DFT (r2SCAN) run on Zn₅O₄S [I4̄] finished: density = 5.39 g/cm³, energy above competing phases = 50 meV/atom, cohesive energy = 3.62 eV/atom
r2SCAN+rVV10 run on Cs₈BeZr₆Br₂₀ [Fm3̄m] finished: electrons per atom (filled shells, Cs 5p) = 6.0, band centre from the valence band top (filled shells, Cs 5p) = -8.75 eV, electrons per atom (filled shells, Zr 4d) = 2.9, band centre from the valence band top (filled shells, Zr 4d) = -2.24 eV, electrons per atom (filled shells, Br 4p) = 5.5, band centre from the valence band top (filled shells, Br 4p) = -3.63 eV
r2SCAN+rVV10 run on Ag₂GeTeS₂ [Imm2], small hole polaron (remark: no self-trapped carrier was found) finished: trapping energy = 0.00 eV
r2SCAN+rVV10 run on Mg2SnBi [P1] finished: colour CIELAB (L*) = 78, colour CIELAB (a*) = 1, colour CIELAB (b*) = -3, colour CIELAB (C*) = 4
PBE0 run on monoclinic ZrO2 [P21/c], N on O's site next to a vacancy of O (remark: N_O–v_O(+6) may not be converged) finished: binding energy (positive if they attract) (N_O(+4) + v_O(+2) → N_O–v_O(+6)) = -0.70 eV
r2SCAN with HSE06 band edges run on YAl₃N₄ [Cm], N_Al center, site 2a at 0.75 0 0.41 (remark: further charges may be stable) finished: zero phonon line (hole capture at charge -1) = 2.45 eV, relaxation energy (hole capture at charge -1) = 0.71 eV, mean phonon energy (hole capture at charge -1) = 99 meV, lower bound on the Huang Rhys factor (hole capture at charge -1) = 7.2, classical barrier to nonradiative capture (hole capture at charge -1) = 1.07 eV, emission peak if radiative (hole capture at charge -1) = 1.74 eV
DFT (r2SCAN) run on FeNi₇ [I4/mmm] finished: lattice constant a = 3.495 Å, lattice constant c = 13.98 Å
r2SCAN+rVV10 run on P6₃22 CaTa₄O₁₁(101̄2)/P6₃/mmc MoS₂(0001) interface finished: work of separation = 0.253 J/m², shortest distance across = 2.84 Å, interface dipole = 0.706 eV
hybrid DFT (HSE06) run on Eu₂TiSbO₇ [Ima2] finished: calculated gap of one spin = 4.41 eV
DFT (r2SCAN) run on Sc₆Co₅Al₇ [P6₃/mcm] finished: mean Bader charge (Sc) = 1.46 e, mean Bader charge (Co) = -2.44 e, mean Bader charge (Al) = 0.49 e
DFT (r2SCAN) run on KEuMo₂O₈ [P1̄], at 300 K finished: lattice thermal conductivity = 1.5 W/(m K), isotopically pure lattice thermal conductivity = 1.5 W/(m K), lattice thermal conductivity in 100 nm grains = 1.3 W/(m K), lattice thermal diffusivity = 0.69 mm²/s, isochoric heat capacity = 2.19 MJ/(m³ K), heat capacity weighted anharmonic linewidth percent of frequency = 3.0
HSE06 + spin-orbit coupling run on LaTiNbO₆ [C2], free holes finished: highest power factor over relaxation time (300 K) = 9.0 ×10¹⁰ W/(m K² s), highest power factor over relaxation time (600 K) = 16 ×10¹⁰ W/(m K² s), highest power factor over relaxation time (900 K) = 18 ×10¹⁰ W/(m K² s)